Ti-Fe-Ga compound Ti5Fe4Ga [No. 123] by r²SCAN → gallium 4p occupation number per atom 2.6, Ga 4p-band center vs. EF (occupied states) -3.11 eV